Computed values

formula & symmetry & theory & result \\
\hline
hexagonal close-packed Pd & - & EAM (force field) & unit cell volume (2 atoms) 29.65 Å³; volume per atom 14.82 Å³ \\
rhombohedral O12 W1 Y6 & R$\bar{3}$, #148 & r2SCAN & conventional cell volume (hexagonal axes, Z = 3) 769.6 Å³ \\
tetragonal Mn1 W1 & P4/mmm, #123 & PET-OMat-S (machine-learned potential) & cell volume V (2 atoms) 27.00 Å³ \\
rhombohedral C2 N1 Ta3 & R3m, #160 & r2SCAN & unit-cell volume (hexagonal axes, Z = 3) 197.1 Å³; volume per atom 10.95 Å³ \\
palmierite-type Sr$_3$(PO$_4$)$_2$ & - & BLYP & unit cell volume (hexagonal axes) 533.5 Å³; number of formula units Z 3 \\
tetragonal YOCl & - & GAM & cell volume 106.2 Å³; number of atoms in the cell 6 \\
monoclinic Ni3 Pt1 Si4 & Pm, #6 & PET-MAD-S 1.6 (machine-learned potential) & unit cell volume (8 atoms) 102.0 Å³ \\
tetragonal Ir1 Ti2 & I4/mmm, #139 & r2SCAN & volume of the conventional unit cell (Z = 2) 91.47 Å³; volume per atom 15.24 Å³ \\
rock-salt SiC & Fm-3m & PET-MAD-S 1.6 (machine-learned potential) & unit-cell volume 65.65 Å³; number of atoms in the cell 8; volume per atom 8.206 Å³ \\
In2Sn2O6IBr & Fmmm & PBE & cell volume V 846.0 Å³; number of formula units Z 4 \\
rock-salt BaSe & Fm-3m & PBEsol & unit cell volume 283.1 Å³; number of atoms in the cell 8 \\
monoclinic Co1 Cr2 Se4 & C2/m, #12 & r2SCAN & unit-cell volume (14 atoms) 265.7 Å³; volume per atom 18.98 Å³ \\
trigonal Br6 Cr1 Cs2 Li1 & P$\bar{3}$m1, #164 & r2SCAN+rVV10 & unit cell volume 303.9 Å³; number of formula units Z 1 \\
tetragonal O6 Pb1 Sr1 Ti2 & P4/mmm, #123 & r2SCAN & cell volume (Z = 1) 120.6 Å³ \\
monoclinic Ba1 Se3 Si1 & C2/m, #12 & PET-OMat-S (machine-learned potential) & unit cell volume (20 atoms) 607.1 Å³ \\
TiV2O7 & Cc & r2SCAN+U+rVV10 & conventional cell volume (Z = 16) 2390 Å³ \\
tetragonal Cl4 K1 Tl1 & I4$_1$/a, #88 & r2SCAN+rVV10 & unit cell volume (24 atoms) 707.3 Å³; volume per atom 29.47 Å³ \\
orthorhombic K1 Pd3 Te4 & Fmm2, #42 & r2SCAN+rVV10 & unit cell volume 937.0 Å³; number of atoms in the cell 32 \\
tetragonal Mg1 O6 Sn5 & P4mm, #99 & LDA & unit cell volume (Z = 1) 201.8 Å³ \\
cubic Co & Fm$\bar{3}$m, #225 & WC & unit-cell volume (4 atoms) 41.71 Å³ \\
β-ThCl$_4$ & - & CHGNet 0.3.0 (machine-learned potential) & cell volume V 591.2 Å³; number of formula units Z 4; volume per atom 29.56 Å³ \\
Ge2BiSbTe5 & Cm & PBE & unit cell volume 595.0 Å³; number of atoms in the cell 18 \\
Sr16ZrGe15O48 & Fm-3m & r2SCANh & volume of the conventional unit cell (320 atoms) 3546 Å³ \\
tetragonal Mg2 O1 S1 & P4/mmm, #123 & SevenNet-l3i5 (machine-learned potential) & unit cell volume (4 atoms) 55.29 Å³ \\
cubic Cu3 Fe1 Se4 & P$\bar{4}$3m, #215 & PBEsol & volume of the unit cell 160.6 Å³; number of formula units Z 1; volume per atom 20.07 Å³ \\
Ga2PAs & R-3m & PBEsol & volume of the unit cell (hexagonal axes) 210.7 Å³; number of atoms in the cell 12; volume per atom 17.56 Å³ \\
rhombohedral Cl6 Co1 Pd1 Rb2 & R$\bar{3}$m, #166 & r2SCAN+U & unit-cell volume (hexagonal axes, 30 atoms) 734.1 Å³; volume per atom 24.47 Å³ \\
orthorhombic Ba1 O6 Pb1 Ti2 & Amm2, #38 & SevenNet-l3i5+D3(BJ) (machine-learned potential) & unit cell volume 257.4 Å³; number of formula units Z 2 \\
wurtzite MgO & P63mc & rigid-ion Morse (force field) & volume of the unit cell (Z = 2) 48.24 Å³ \\
Zr3Nb2Sn2Si & Cmcm & r2SCAN & unit cell volume (32 atoms) 650.6 Å³ \\
tetragonal Cr1 La2 O4 & I4/mmm, #139 & r2SCAN+U & cell volume 205.4 Å³; number of atoms in the cell 14 \\
monoclinic F4 O1 Os1 Rb1 & C2/m, #12 & r2SCAN+rVV10 & unit-cell volume (14 atoms) 204.5 Å³ \\